Calculated properties

According to r²SCAN, Co3Si [Pm-3m] has a volume of the conventional unit cell (Z = 1) of 43.51 Å³.